Calculated properties

| Crystal | Space group | Theory | Remark | Result |
|---|---|---|---|---|
| AlZnZr | No. 74 | r²SCAN | - | volume of the conventional unit cell 204.4 Å³; number of formula units Z 4 |
| H6InO6Y | No. 174 | GGA-PBEsol | - | volume of the conventional unit cell 117.2 Å³; number of formula units Z 1; volume per atom 8.374 Å³ |
| chalcopyrite MgSb2Sn | - | ωB97X | - | volume of the conventional unit cell (Z = 4) 553.7 Å³; volume per atom 34.61 Å³ |
| AlAs4Ga2In | No. 82 | SCAN | - | volume of the conventional unit cell 384.5 Å³; number of formula units Z 2 |
| α2-trititanium aluminide | - | r²SCAN | - | volume of the conventional unit cell 132.5 Å³; number of formula units Z 2; volume per atom 16.56 Å³ |
| K2CS3·2H2O | No. 1 | r²SCAN | - | volume of the conventional unit cell (Z = 1) 207.5 Å³; volume per atom 17.29 Å³ |
| MgZn8 | No. 139 | N12 | - | volume of the conventional unit cell 270.8 Å³; number of formula units Z 2 |
| Al2Au3Cu3 | No. 47 | r²SCAN | - | volume of the conventional unit cell (Z = 1) 115.8 Å³ |
| CuRu | No. 221 | AM05 | - | volume of the conventional unit cell (Z = 1) 24.66 Å³ |
| Ca5Co6LaN6 | No. 11 | r²SCAN | - | volume of the conventional unit cell (Z = 2) 547.9 Å³ |
| CoGePa | No. 216 | r²SCAN | - | volume of the conventional unit cell 228.1 Å³; number of atoms in the cell 12 |
| Ge2NiPt | No. 14 | CHGNet 0.3.0 (machine-learned potential) | doubtful: it relaxed to a cell whose proportions differ from the given one's by over 8% | volume of the conventional unit cell 247.8 Å³; number of atoms in the cell 16 |
| PdRhVW | No. 47 | LDA | - | volume of the conventional unit cell 54.92 Å³; number of formula units Z 1 |
| B4NP3 | No. 215 | PET-MAD-S 1.6 (machine-learned potential) | - | volume of the conventional unit cell 81.40 Å³; number of formula units Z 1 |
| Heusler Ni2VSn | Fm-3m | HSE06+D3 | - | volume of the conventional unit cell (Z = 4) 210.1 Å³ |
| AuCuPd2Sn4 | No. 164 | r²SCAN | - | volume of the conventional unit cell 162.5 Å³; number of atoms in the cell 8; volume per atom 20.31 Å³ |